DFT results

## K2ScNp3O12 (C2/m, no. 12)
r2SCAN+U results
total magnetic moment per atom: 0.00 μB/atom